Simulation summary

Calculations on ThAg2F6 [Immm] with r²SCAN yield a volume per atom of 15.7 A^3/atom.
With r2SCAN+rVV10, we obtain for Hg2GeBi4 [Pm] a volume per atom of 31.5 A^3/atom.
Calculations on Cd2Mg4Te3S3 [P1] with GGA-PBEsol yield a volume per atom of 28.0 A^3/atom.
Calculations on AlY6Te3Se2 [C2/m] with r2SCAN+rVV10 yield a volume per atom of 27.0 A^3/atom.